DFT results

Compound	Space group	Theory	Remark	Highest zone-center phonon frequency [cm⁻¹]
EuFe4Al8	I4/mmm	r²SCAN	without LO-TO splitting	370